Computed values

Ba₂PdO₂N (space group Immm) by DFT (r2SCAN) (remark: the magnetic order is undecided) -> net magnetization 0.17 μB per atom
EuSnI4 (space group C2/m) by r2SCAN+rVV10 -> net magnetization 1.17 μB per atom
AcScHfO₅ (space group Pbam) by DFT (r2SCAN) -> net magnetization 0.00 μB per atom
Zr₅Bi (space group P6̄2m) by DFT (r2SCAN) -> net magnetization 0.02 μB per atom
InTiN₂ (space group P3̄m1) by DFT (r2SCAN) -> net magnetization 0.00 μB per atom
Ag₅UCl₁₂ (space group P1̄) by r2SCAN+rVV10 -> net magnetization 0.17 μB per atom
CsEuZnS₃ (space group Cmcm) by r2SCAN+rVV10 -> net magnetization 1.00 μB per atom
K5BaZrAs4 (space group Cc) by r2SCAN+rVV10 -> net magnetization 0.09 μB per atom
Ti₇TcO₁₆ (space group C2/c) by DFT (r2SCAN) -> net magnetization 0.00 μB per atom
Mn₂RuRh (space group P4/mmm) by DFT (r2SCAN) -> net magnetization 1.80 μB per atom
CuZnV₂O₆ (space group Cc) by r2SCAN+U (remark: the magnetic order is undecided) -> net magnetization 0.10 μB per atom
pyrochlore In₂Ir₂O₇ by DFT (r2SCAN) -> net magnetization 0.18 μB per atom
FePtSi2 (space group Pmn21) by DFT (PBEsol) (remark: the magnetic order is undecided) -> net magnetization 0.00 μB per atom
LuPu₂O₄ (space group Fd3̄m) by DFT (r2SCAN) -> net magnetization 1.57 μB per atom
ZnFe₂AsO₄ (space group C2/c) by r2SCAN+U -> net magnetization 0.00 μB per atom
Y₂CoNi₃P₄ (space group P4̄m2) by DFT (r2SCAN) -> net magnetization 0.15 μB per atom
Ca3TeO6 (space group P21/c) by hybrid DFT (HSE06) -> net magnetization 0.00 μB per atom
UPd₂Ge₂ (space group I4/mmm) by DFT (PBEsol) (remark: not the ground state; doubtful) -> net magnetization 0.43 μB per atom
Mg₁₄NbBi (space group P6̄m2) by DFT (r2SCAN) -> net magnetization 0.00 μB per atom
Ce2UNpN4 (space group P2/m) by DFT (r2SCAN) -> net magnetization 0.00 μB per atom
Ca₂NiIr₄P₃ (space group P4̄m2) by DFT (r2SCAN) -> net magnetization 0.00 μB per atom
V3Cr3Ge2 (space group R32) by DFT (r2SCAN) (remark: the magnetic order is undecided) -> net magnetization 0.08 μB per atom
TlRuO₄ (space group I4₁/a) by DFT (r2SCAN) -> net magnetization 0.00 μB per atom
scandium monoxide (ScO) (space group Fm3̄m) by DFT (r2SCAN) -> net magnetization 0.00 μB per atom